Simulation summary

With DFT-r2SCAN, we obtain for Pd1 Pt14 W1 in P4/mmm a colour CIELAB (L*) of 89, a colour CIELAB (a*) of 1, a colour CIELAB (b*) of 1 and a colour CIELAB (C*) of 2.
With DFT-r2SCAN, we obtain for Ga1 Ge2 Mg1 Y1 in P3m1 a colour CIELAB (L*) of 74, a colour CIELAB (a*) of 3, a colour CIELAB (b*) of -6 and a colour CIELAB (C*) of 7.
With DFT-r2SCAN, we obtain for HfTaW4 in F-43m a colour CIELAB (L*) of 80, a colour CIELAB (a*) of 0.00, a colour CIELAB (b*) of -2 and a colour CIELAB (C*) of 2.
Calculations on In1 Mg3 Se4 in P-43m with r2SCAN+rVV10 yield a colour CIELAB (L*) of 44, a colour CIELAB (a*) of 1, a colour CIELAB (b*) of 0.00 and a colour CIELAB (C*) of 1.
With DFT-r2SCAN, we obtain for Ba1 Cu1 Mg1 Sn2 in I-4m2 a colour CIELAB (L*) of 76, a colour CIELAB (a*) of -4, a colour CIELAB (b*) of 3 and a colour CIELAB (C*) of 5.
With DFT-r2SCAN, we obtain for Nb4AgAu5 in P4/mmm a colour CIELAB (L*) of 82, a colour CIELAB (a*) of 0.00, a colour CIELAB (b*) of 9 and a colour CIELAB (C*) of 9.
With DFT-r2SCAN, we obtain for MgCo2Ga in P4/mmm a colour CIELAB (L*) of 79, a colour CIELAB (a*) of 1, a colour CIELAB (b*) of 5 and a colour CIELAB (C*) of 5.
Calculations on Ti8Mo2Os in C2/m with DFT-r2SCAN yield a colour CIELAB (L*) of 77, a colour CIELAB (a*) of 0.00, a colour CIELAB (b*) of -1 and a colour CIELAB (C*) of 1.
Calculations on Au2 In1 Zn8 in C2/m with DFT-r2SCAN yield a colour CIELAB (L*) of 90, a colour CIELAB (a*) of 0.00, a colour CIELAB (b*) of -1 and a colour CIELAB (C*) of 1.
With DFT-r2SCAN, we obtain for LaCuGa2Al4 in P4/mmm a colour CIELAB (L*) of 79, a colour CIELAB (a*) of 1, a colour CIELAB (b*) of -3 and a colour CIELAB (C*) of 3.
With DFT-r2SCAN, we obtain for In2 Ir1 Sn1 in Cmcm a colour CIELAB (L*) of 80, a colour CIELAB (a*) of -1, a colour CIELAB (b*) of 2 and a colour CIELAB (C*) of 2.
Calculations on In1 Rh1 Sc1 in Pnma with DFT-r2SCAN yield a colour CIELAB (L*) of 79, a colour CIELAB (a*) of 0.00, a colour CIELAB (b*) of 1 and a colour CIELAB (C*) of 1.
With DFT-r2SCAN, we obtain for N2 Ti4 Zn1 in Cmcm a colour CIELAB (L*) of 77, a colour CIELAB (a*) of 0.00, a colour CIELAB (b*) of 5 and a colour CIELAB (C*) of 5.
With DFT-r2SCAN, we obtain for Ir7 Si4 Y3 in C2/m a colour CIELAB (L*) of 77, a colour CIELAB (a*) of 2, a colour CIELAB (b*) of 1 and a colour CIELAB (C*) of 2.
Calculations on Ir2 Mn1 Pt1 in P4/mmm with DFT-r2SCAN yield a colour CIELAB (L*) of 84, a colour CIELAB (a*) of 2, a colour CIELAB (b*) of -1 and a colour CIELAB (C*) of 2.
Calculations on Y8AsTe4S3 in R-3m with r2SCAN+rVV10 yield a colour CIELAB (L*) of 67, a colour CIELAB (a*) of 2, a colour CIELAB (b*) of 17 and a colour CIELAB (C*) of 17.
Calculations on Al1 C3 Sc3 in Pmma with DFT-r2SCAN yield a colour CIELAB (L*) of 69, a colour CIELAB (a*) of 4, a colour CIELAB (b*) of 3 and a colour CIELAB (C*) of 6.
With DFT-r2SCAN, we obtain for Ir1 Mg3 in P6<sub>3</sub>cm a colour CIELAB (L*) of 80, a colour CIELAB (a*) of -1, a colour CIELAB (b*) of 1 and a colour CIELAB (C*) of 1.
Calculations on Y4ScRu5 in P4/mmm with DFT-r2SCAN yield a colour CIELAB (L*) of 71, a colour CIELAB (a*) of -1, a colour CIELAB (b*) of 9 and a colour CIELAB (C*) of 9.
Calculations on MgNiAu2 in P4/mmm with DFT-r2SCAN yield a colour CIELAB (L*) of 82, a colour CIELAB (a*) of -2, a colour CIELAB (b*) of 1 and a colour CIELAB (C*) of 2.
Calculations on Hf2ZrBi in P21/m with DFT-r2SCAN yield a colour CIELAB (L*) of 74, a colour CIELAB (a*) of 2, a colour CIELAB (b*) of 2 and a colour CIELAB (C*) of 2.
Calculations on B12 Ba1 Y1 in Fm-3m with DFT-r2SCAN yield a colour CIELAB (L*) of 53, a colour CIELAB (a*) of -6, a colour CIELAB (b*) of -10 and a colour CIELAB (C*) of 12.
Calculations on Y3Zn9Ga2 in Immm with DFT-r2SCAN yield a colour CIELAB (L*) of 81, a colour CIELAB (a*) of 0.00, a colour CIELAB (b*) of 3 and a colour CIELAB (C*) of 3.
Calculations on Ca1 Rh3 Sc2 in P4/mmm with DFT-r2SCAN yield a colour CIELAB (L*) of 76, a colour CIELAB (a*) of 1, a colour CIELAB (b*) of 23 and a colour CIELAB (C*) of 23.